First-principles data

- Er2O2(CN2) (P-3m1, trigonal): r²SCAN formation energy per atom -2.46 eV/atom
- Ca2NbO4 (Pbam), (111) surface: r²SCAN surface energy σ 0.97 J m-2
- CoCN2 (P63/mmc, hexagonal): r²SCAN V/N 8.8 Å³/atom
- C2H3Cl3 (P21/c, monoclinic): r2SCAN+rVV10 formation energy per atom -0.33 eV/atom
- Rb2CoO3 (110) (Cmce, orthorhombic), 7.8 Å thick: HSE06 (remark: not the ground state; doubtful: the cells may be in different spin or electronic states, so their differences needn't come from the stated change) surface ionisation energy 4.29 eV
- BaSrBiSbO6 (R3, rhombohedral): r2SCAN shifted to the HSE06 gap long-wavelength refractive index 2.12, electronic contribution to the dielectric constant 4.52, index of refraction n for 589 nm light 2.20, zero-frequency electronic birefringence Δn(0) 0.052, optical birefringence at 589 nm 0.058, V-number 19
- SnSi4C5 (I-4m2, tetragonal): optB88-vdW effective mass of electrons 0.30 mₑ
- C16H8F8I4S2 (P-1): r2SCAN+rVV10 shifted to the HSE06 gap direct absorption edge (α = 1 μm⁻¹) 4.23 eV, theoretical absorption threshold measured from the band-gap energy 0.10 eV, direct absorption edge (α = 10 μm⁻¹) 4.39 eV, absorption coefficient at 589 nm from direct transitions 0.00 per μm, ideal solar cell efficiency for a 0.5 μm thick absorber with direct absorption only 0.0 %
- monoclinic EuPO4: r²SCAN electron occupation of the 2p subshell per oxygen atom 4.9, O 2p-band center vs. VBM (occupied states) -2.74 eV
- USbSe (P4/nmm, tetragonal), 121Sb Mössbauer resonance: r2SCAN+rVV10 Sb IS vs. InSb -0.69 mm/s, Sb Mössbauer quadrupole coupling constant e²qQ 16.61 mm/s, EFG Vzz (Sb) -37.9 ×10²¹ V/m², EFG asymmetry parameter η at the Sb site 0.00
- MgV2N3 (Cm): r²SCAN V/N 9.0 Å³/atom
- NbMo2SiC4 (P3m1): SevenNet-l3i5 (machine-learned potential) (remark: doubtful: it relaxed to a cell whose proportions differ from the given one's by over 8%) bulk modulus B0 242 GPa